| Formula | Space group | Case | Functional | Result |
|---|---|---|---|---|
| orthorhombic Ni₅Pt | Cmmm, orthorhombic | lattice fixed to that of CoNi₅ | r2SCAN | electronic density of states near the Fermi level (within about 0.2 eV) 1.181 states/eV per atom; spin polarization near EF -73.72 %; maximum local spin moment 0.802 Bohr magnetons |
| orthorhombic Pd₂Nb | Immm, orthorhombic | - | r2SCAN+rVV10 | electronic density of states near the Fermi level (within about 0.2 eV) 0.582 states/eV per atom; mean carrier speed at the Fermi energy 5.794 10⁵ m/s |
| cubic CrMo₃ | Pm-3n, cubic | - | M06-SX | electronic density of states near the Fermi level (within about 0.2 eV) 0.194 states/eV per atom |
| orthorhombic Ag₄Au₃ | Immm, orthorhombic | under uniaxial strain of +0.75% in the [100] direction | PBEsol | electronic density of states near the Fermi level (within about 0.2 eV) 0.260 states/eV per atom; strain energy Es 0.170 meV/atom; uniaxial stress σ (positive in tension) 0.550 GPa |
| tetragonal IrFeLaSi₂ | I-4m2, tetragonal | - | TM | electronic density of states near the Fermi level (within about 0.2 eV) 0.529 states/eV per atom |
| orthorhombic CuFe₂Zr₃ | Cmmm, orthorhombic | +2% (001) biaxial strain, out-of-plane dimension fixed | PBEsol | electronic density of states near the Fermi level (within about 0.2 eV) 0.708 states/eV per atom; strain energy Es 13.11 meV/atom; mean in-plane normal stress in the tension-positive convention 6.549 GPa |
| Pd2Al | P63/mmc | - | BEEF-vdW | electronic density of states near the Fermi level (within about 0.2 eV) 0.306 states/eV per atom |
| tetragonal AlAgRuTi | I-4m2, tetragonal | (100) facet, 5.6 Å thin film | r2SCAN+rVV10 | electronic density of states near the Fermi level (within about 0.2 eV) 0.712 states/eV per atom |
| Hf2ZnIn | - | (110) film, about 8 Å thick, with Al for the outermost In | PBEsol | electronic density of states near the Fermi level (within about 0.2 eV) 0.905 states/eV per atom |
| cubic vanadium metal (V) | Pm-3n, cubic | (001) facet, 8.9 Å thin film | MS-PBEl | electronic density of states near the Fermi level (within about 0.2 eV) 1.456 states/eV per atom |
| cubic CuAu | Pm-3m, cubic | (001) in-plane biaxial strain of -2.4% | HSE06 | electronic density of states near the Fermi level (within about 0.2 eV) 0.236 states/eV per atom; mean carrier speed at the Fermi energy 15.16 10⁵ m/s |
| orthorhombic ZnCuRuMg | Pmmm, orthorhombic | - | optPBE-vdW | electronic density of states near the Fermi level (within about 0.2 eV) 0.436 states/eV per atom; mean carrier speed at the Fermi energy 4.219 10⁵ m/s |
| cubic InPd₃ | Pm-3m, cubic | - | r2SCAN | electronic density of states near the Fermi level (within about 0.2 eV) 0.756 states/eV per atom; mean carrier speed at the Fermi energy 3.695 10⁵ m/s; polycrystalline shear modulus in the Voigt-Reuss-Hill approximation 43.28 GPa; aggregate Young's modulus Y (VRH) 119.2 GPa; elastic stiffness constant C11 189.9 GPa; elastic stiffness constant C12 147.4 GPa |
| rock-salt indium(III) phosphide | Fm-3m, cubic | ε = -2.25% along [111], all other strain components zero | r2SCAN-L | electronic density of states near the Fermi level (within about 0.2 eV) 0.519 states/eV per atom; mean carrier speed at the Fermi energy 6.621 10⁵ m/s; strain energy Es 4.426 meV/atom; uniaxial stress σ (positive in tension) -2.983 GPa |
| tetragonal RuNiLaGe₂ | I-4m2, tetragonal | - | r2SCAN | electronic density of states near the Fermi level (within about 0.2 eV) 0.522 states/eV per atom; polycrystalline shear modulus in the Voigt-Reuss-Hill approximation 65.20 GPa; aggregate Young's modulus Y (VRH) 164.9 GPa; elastic stiffness constant C11 206.1 GPa; elastic stiffness constant C12 83.14 GPa; elastic stiffness constant C13 88.98 GPa |
| TaPt4Al5 | P4/mmm | - | HSE06 | electronic density of states near the Fermi level (within about 0.2 eV) 0.308 states/eV per atom |